Computed values

triclinic Ca4MgAl2Si3O14 (P1, triclinic) / r2SCAN meta-GGA / index of refraction (polarization at polar angle 63° from z, azimuth −97° from x): 1.666 / index of refraction (polarization at polar angle 59° from z, azimuth 11° from x): 1.670 / index of refraction (polarization at polar angle 43° from z, azimuth 141° from x): 1.673